First-principles data

[GFN1-xTB (tight binding)] ordered Ge0.2Si0.8 (No. 119): lowest optical phonon frequency at Γ (imaginary shown as negative) = 73.98 cm⁻¹
[DFT-r2SCAN] beta-Ga2Se3 (Cc), at 600 K: κ_lat = 2.5 W/mK, lattice thermal conductivity without isotope scattering = 2.5 W/mK, lattice thermal conductivity κL for 100 nm grains = 1.7 W/mK, phonon thermal diffusivity = 1.5 mm²/s, CV = 1.62 MJ/(m³ K), mode-heat-capacity-weighted average anharmonic linewidth as a percentage of frequency = 2.5